Sc$_3$SiB$_6$ [Cmcm, no. 63] was studied in r²SCAN, where its cell volume V (80 atoms) equals 871.2 Å³ and its volume per atom equals 10.89 Å³.

Within r²SCAN, TiWCSi [R3m] is found to have a cell volume V (hexagonal axes) of 156.8 Å³ and a number of atoms in the cell of 12.

β1-trinickel silicide was studied in GGA-PBE, where its cell volume (Z = 1) equals 43.10 Å³ and its volume per atom equals 10.78 Å³.

Zr$_4$SiC$_2$P [P-6m2, no. 187] was studied in MS-PBEl, where its unit cell volume equals 128.3 Å³, its number of formula units Z equals 1 and its volume per atom equals 16.04 Å³.